First-principles data

r²SCAN predicts that Zr2SeS (Imma) has a formation energy from the elements of -1.52 eV/atom.
r²SCAN gives trigonal Zn4Ta2O9 (No. 165) a mean net atomic charge of Zn from Bader analysis of 1.39 e, a mean net atomic charge of Ta from Bader analysis of 2.97 e and a mean net atomic charge of O from Bader analysis of -1.28 e.
SevenNet-0 (machine-learned potential) predicts that monoclinic CuAs3O8 (No. 12) (remark: doubtful: the cell is unstable against strain in DFT) has a bulk elastic modulus of 41 GPa.
r2SCAN+rVV10 predicts that Im-3m Na(100) on Pm-3m Ba3SnO(100) has a work of separation of 0.693 J/m², a shortest interatomic distance across the interface of 3.08 Å and a ΔΦ (film relative to the substrate) of -0.285 eV.
r²SCAN gives monoclinic Mo2Rh4Pt3 (No. 12) a mean Mo Bader volume of 12.3 Å^3, a mean Rh Bader volume of 14.3 Å^3 and a mean Pt Bader volume of 16.4 Å^3.
r²SCAN predicts that monoclinic ordered Sn0.25Si0.25Ge0.5 (No. 6) has an a-axis lattice constant of 6.769 Å, a b lattice parameter of 4.108 Å and a c-axis lattice parameter of 7.147 Å.
GGA-PBEsol gives trigonal RbHgTlCl6 (No. 149) (remark: doubtful) a hole effective mass (harmonic mean over directions) of 3.990 m₀.
r2SCAN+U predicts that monoclinic Cu2NiGeO4 (No. 10) (evaluated at temperature T = 600 K) has an ω at 50% κ_ph accumulation (100 nm grains) of 137 cm⁻¹ and an ω at 90% κ_ph accumulation (100 nm grains) of 305 cm⁻¹.
r²SCAN gives rhombohedral HgCN2 (No. 166) a m_e* of 0.48 m₀.
r2SCAN+U gives K3Fe(SO4)3 (R-3) a net magnetization of 0.00 μ_B/atom.
r²SCAN predicts that tetragonal ZnBeSe2 (No. 115) has an electron Fröhlich coupling constant of 0.463, an electron polaron binding energy of 20 meV, an electron-polaron mass m_pol of 0.25 m₀, a hole Fröhlich coupling constant of 0.694, a hole polaron binding energy of 30 meV and a h⁺ polaron eff. mass of 0.60 m₀.
r2SCAN+rVV10 gives the (0001) surface of CuSbS3 (R-3) (ending in 3 S over Cu) a specific surface energy of 0.18 J/m².
r2SCAN+U+rVV10 gives triclinic Mn(N2H5)2(SO4)2 (No. 2) a net magnetization of 0.00 μ_B/atom.
r2SCAN+U predicts that tetragonal Sr4Fe3MoO12 (No. 123) has a mean Sr Bader volume of 15.7 Å^3, a mean Fe Bader volume of 7.1 Å^3, a mean Mo Bader volume of 8.0 Å^3 and a mean O Bader volume of 12.4 Å^3.
r²SCAN predicts that tetragonal ScHS (No. 105) has an EPC constant λ at a p-type doping level of 0.1 holes/atom (r2SCAN) of 0.68, a r2SCAN ω_ln for hole doping of 0.1 per atom of 32.3 meV, an anisotropic T_c at a doping of 0.1 holes per atom (r2SCAN) of 11.4 K and a r2SCAN superconducting transition temperature at a doping of 0.1 holes per atom of 11.3 K.
HSE12 gives the neutral Cs_i defect in orthorhombic Cs4AuBr3 (No. 65) (periodic cell with 32 atoms) a calculated max. energy gap near E_F of 3.405 eV, a calculated HOMO-LUMO energy gap ΔE_HL of 0.400 eV, a net spin magnetization integrated over the cell of 1 μB and a maximum local spin moment of 0.018 μB.